Simulation summary

[r2SCAN + spin-orbit coupling] Co3Fe2Ni2 [C2/m]: Ni orbital magnetic moment (spin quantization axis along [1 0 −0.38]) = 0.047 Bohr magnetons, m_orb(Ni) for M ∥ b = 0.044 Bohr magnetons
[r2SCAN] ordered Na0.5Li0.5ScF4 [Cmmm]: heat of formation = -3.8 eV/atom
[r2SCAN+rVV10] BaCuSi [P2_13], (100) face: surface energy per unit area = 0.9 J m⁻²
[r2SCAN+D4, with independent particles] GaNbSi [Cmcm]: imaginary part of the film's refractive index at 365 nm = 2.91, index of refraction of the film at 365 nm = 3.96
[PBEsol] post-perovskite sodium zinc fluoride: unit-cell parameter a = 3.043 angstrom, unit cell dimension b = 10.10 angstrom, lattice parameter c = 7.433 angstrom, ρ_calc = 4.224 g/cm^3, mean nearest-neighbour (NN) spacing = 2.085 angstrom, mean separation ⟨d⟩ between zinc and its 6 closest neighbors = 2.042 angstrom
[r2SCAN] B6CaNi12 [R-3m]: 11 component of the elastic stiffness tensor in Voigt notation = 334 GPa, 12 component of the elastic stiffness tensor in Voigt notation = 130 GPa, 13 component of the elastic stiffness tensor in Voigt notation = 123 GPa, 33 component of the elastic stiffness tensor in Voigt notation = 337 GPa, 44 component of the elastic stiffness tensor in Voigt notation = 108 GPa, 14 component of the elastic stiffness tensor in Voigt notation = -17.9 GPa
[r2SCAN with HSE06 band edges] Ba3O7Sr4 [Immm], Ba vacancy, Wyckoff site 4i, x = 0, y = 0, z = 0.15 (remark: further charges may be stable): no. of unpaired electrons for defect charge 0 = 0.00, no. of unpaired electrons for defect charge -1 = 1, no. of unpaired electrons for defect charge -2 = 0.00
[r2SCAN] BaIrO3 [R-3m]: B0 = 120 GPa
[r2SCAN] Ag3CsTe3 [Pm-3n], (111) face: surface energy per unit area = 0.2 J m⁻²
[r2SCAN+rVV10] Cu3Ge2Sb5 [P4/mmm]: total magnetic moment per atom = 0.0 μB/atom
[r2SCAN+U] CoMg2O6W [P2_1/c]: energy above hull (E_hull) = 72 meV per atom, ρ_calc = 6.23 g/cm^3
[GW (G₀W₀@HSE06)] Mo3SSe3Te2 [Cm]: calculated energy band gap = 1.3 eV